At the r²SCAN+rVV10 with HSE06 band edges level, Au(111)/BaO-terminated BaTiO<sub>3</sub>(001) shows an n-SBH of 2.53 eV.

At the r²SCAN+rVV10 with HSE06 band edges level, a hexagonal C(0001)/cubic RuSi(110) stack (remark: this method failed a lab check: a barrier's change between two metals on one substrate) shows an n-SBH of 0.45 eV and a p-SBH of 0.25 eV.

At the r²SCAN+rVV10 with HSE06 band edges level, P63/mmc Ti(10-10) on Fddd SrN6(001) (remark: this method failed a lab check: a barrier's change between two metals on one substrate) shows an n-SBH of 0.94 eV and a p-SBH of 3.98 eV.

At the r²SCAN with HSE06 band edges level, ZrH on Si(110) (remark: this method failed its lab check) shows an n-SBH of 0.37 eV and a p-SBH of 0.75 eV.

At the r²SCAN+rVV10 with HSE06 band edges level, Rh(001)/BaWO<sub>4</sub>(001) shows an n-SBH of 2.26 eV.

According to r²SCAN+rVV10 with HSE06 band edges, P63/mmc Ru(10-11) on F-43m BAs(110) (remark: this method failed a lab check: a barrier's change between two metals on one substrate) has an n-SBH of 1.24 eV and a p-SBH of 0.51 eV.

At the r²SCAN+rVV10 with HSE06 band edges level, Pb(111)/NaCl(110) shows an n-SBH of 2.76 eV.

At the r²SCAN+rVV10 with HSE06 band edges level, a hexagonal AlB<sub>2</sub>(10-11)/cubic Y<sub>3</sub>Al<sub>5</sub>O<sub>12</sub>(110) stack (remark: this method failed a lab check: a barrier's change between two metals on one substrate) shows an n-SBH of 1.39 eV and a p-SBH of 4.86 eV.

According to r²SCAN+rVV10 with HSE06 band edges, a rhombohedral Bi(01-12)/cubic MgSe<sub>2</sub>(100) stack (remark: this method failed a lab check: a barrier's change between two metals on one substrate) has an n-SBH of 0.98 eV and a p-SBH of 1.69 eV.

According to r²SCAN+rVV10 with HSE06 band edges, a cubic Al(111)/orthorhombic BaI<sub>2</sub>(001) stack (remark: this method failed a lab check: a barrier's change between two metals on one substrate) has an n-SBH of 1.81 eV and a p-SBH of 2.09 eV.

At the r²SCAN+rVV10 with HSE06 band edges level, ML ZrNCl on a TaSe<sub>2</sub> electrode (remark: this method failed a lab check: a barrier's change between two contacts, against spectra) shows an n-SBH of 0.976 eV and a p-SBH of 1.91 eV.

According to r²SCAN with HSE06 band edges, the YC<sub>2</sub>/AlN(10-10) interface (remark: this method failed its lab check) has an n-SBH of 2.38 eV and a p-SBH of 3.23 eV.

At the r²SCAN+rVV10 with HSE06 band edges level, ML antimonene on a NiAl(110) electrode (remark: this method failed a lab check: a barrier's change between two contacts, against spectra) shows an n-SBH of 0.655 eV and a p-SBH of 0.814 eV.

According to r²SCAN+rVV10 with HSE06 band edges, a TaN(11-20) (P-6m2)/tetragonal AgInS<sub>2</sub>(103) stack, fit 2 (remark: this method failed a lab check: a barrier's change between two metals on one substrate) has an n-SBH of 0.214 eV and a p-SBH of 1.24 eV.

At the r²SCAN+rVV10 with HSE06 band edges level, C2/m Ni3Sn4(100) on Pna21 ZnGeN2(120) (remark: this method failed a lab check: a barrier's change between two metals on one substrate) shows an n-SBH of 1.36 eV and a p-SBH of 1.90 eV.

According to r²SCAN+rVV10 with HSE06 band edges, Pnma TiSi(001) on P21/c Bi2O3(11-1) (remark: this method failed a lab check: a barrier's change between two metals on one substrate) has an n-SBH of 1.07 eV and a p-SBH of 1.99 eV.

At the r²SCAN+rVV10 with HSE06 band edges level, Fm-3m Au(100) on R-3m CuAlO2(01-12) (remark: this method failed a lab check: a barrier's change between two metals on one substrate) shows an n-SBH of 2.00 eV and a p-SBH of 1.50 eV.

According to r²SCAN+rVV10 with HSE06 band edges, ML h-BN on a NiTe<sub>2</sub> electrode has an n-SBH of 3.36 eV and a p-SBH of 2.261 eV.

According to r²SCAN+rVV10 with HSE06 band edges, Pm-3m Cu3Au(100) on I4/mmm CaO2(001) (remark: this method failed a lab check: a barrier's change between two metals on one substrate) has an n-SBH of 3.25 eV and a p-SBH of 1.86 eV.

At the r²SCAN+rVV10 with HSE06 band edges level, P42/mnm IrO2(100) on C2221 Y3TaO7(100) (remark: this method failed a lab check: a barrier's change between two metals on one substrate) shows an n-SBH of 2.98 eV and a p-SBH of 2.08 eV.

According to r²SCAN+rVV10 with HSE06 band edges, Fm-3m Pt(110) on I4/mmm Bi2O2Se(103) (remark: this method failed a lab check: a barrier's change between two metals on one substrate) has an n-SBH of 0.0122 eV and a p-SBH of 0.936 eV.

According to r²SCAN+rVV10 with HSE06 band edges, a cubic NdS(100)/orthorhombic ScAlN<sub>2</sub>(110) [wurtzite (10-10)] stack (remark: this method failed a lab check: a barrier's change between two metals on one substrate; 4f levels left out) has an n-SBH of 1.32 eV and a p-SBH of 2.89 eV.

According to r²SCAN+rVV10 with HSE06 band edges, an orthorhombic VB(010)/orthorhombic Ba<sub>2</sub>ZnAs<sub>2</sub>(010) stack (remark: this method failed a lab check: a barrier's change between two metals on one substrate) has an n-SBH of 0.117 eV and a p-SBH of 0.999 eV.

At the r²SCAN with HSE06 band edges level, the TaAl<sub>3</sub>/InGaAs<sub>2</sub>(001) interface (remark: this method failed its lab check) shows an n-SBH of -0.03 eV and a p-SBH of 0.55 eV.

At the r²SCAN+rVV10 with HSE06 band edges level, a hexagonal MoN(10-10)/tetragonal Mg<sub>2</sub>NF(001) stack (remark: this method failed a lab check: a barrier's change between two metals on one substrate) shows an n-SBH of 1.15 eV and a p-SBH of 2.52 eV.

According to r²SCAN with HSE06 band edges, the Y<sub>3</sub>Si<sub>5</sub>/Cd<sub>2</sub>SeTe(001) interface (remark: this method failed a lab check: a barrier's change between two contacts on one III–V crystal; this method failed a lab check: a barrier's change between two nitrides or other such compounds on Si or Ge) has an n-SBH of -0.233 eV and a p-SBH of 1.33 eV.

At the r²SCAN with HSE06 band edges level, the MoSi<sub>2</sub>/Ge(001) interface shows an n-SBH of 0.685 eV and a p-SBH of -0.0319 eV.

At the r²SCAN+rVV10 with HSE06 band edges level, ML GaSe on an Os(10-10) electrode (remark: this method failed a lab check: a barrier's change between two contacts, against spectra) shows an n-SBH of 0.962 eV and a p-SBH of 2.03 eV.

According to r²SCAN+rVV10 with HSE06 band edges, a cubic YbHg(111)/trigonal BaMg<sub>2</sub>As<sub>2</sub>(0001) stack (remark: this method failed a lab check: a barrier's change between two metals on one substrate) has an n-SBH of 0.37 eV and a p-SBH of 1.20 eV.

According to r²SCAN with HSE06 band edges, the NiSb/InGaP<sub>2</sub>(001) interface (remark: this method failed a lab check: a barrier's change between two contacts on one III–V crystal; this method failed a lab check: a barrier's change between two nitrides or other such compounds on Si or Ge) has an n-SBH of 0.84 eV and a p-SBH of 0.89 eV.

According to r²SCAN+rVV10 with HSE06 band edges, ML phosphorene on a TaN(110) electrode (remark: the sheet didn't stay whole; this method failed a lab check: a barrier's change between two contacts, against spectra) has an n-SBH of 0.598 eV and a p-SBH of 0.919 eV.

According to r²SCAN+rVV10 with HSE06 band edges, monolayer MoSSe (S side down) on IrO2(110) (remark: this method failed a lab check: a barrier's change between two contacts, against spectra) has an n-SBH of 1.168 eV and a p-SBH of 0.78 eV.